Calculated properties

formula & space group & functional & result \\
\hline
MoRu$_2$Ir$_2$Al$_4$ & P3m1 & r²SCAN & cell volume V 151.6 Å³; number of atoms in the cell 9 \\
RaHfO$_3$ & Pm$\bar{3}$m & r2SCAN+D3(BJ)-ATM & cell volume V (Z = 1) 74.64 Å³ \\
PbGe$_4$Se$_3$Te$_2$ & R3m & r²SCAN & cell volume V (hexagonal axes) 796.0 Å³; number of formula units Z 3 \\
Ga$_4$PAs$_2$Sb & Pmm2 & PBEsol & cell volume V 186.9 Å³; number of formula units Z 1 \\
ZrSiO$_4$ & P$\bar{4}$m2 & PBEsol & cell volume V (Z = 1) 60.15 Å³; volume per atom 10.03 Å³ \\
PdNiGeSi & Pm & PET-OMat-S (machine-learned potential) & cell volume V 115.6 Å³; number of formula units Z 2 \\
In$_2$GaAlAsP$_3$ & Cm & PET-OMAD-S (machine-learned potential) & cell volume V (16 atoms) 373.4 Å³ \\
NaLiBe$_3$O$_4$ & C2/m & r²SCAN & cell volume V 323.3 Å³; number of formula units Z 4 \\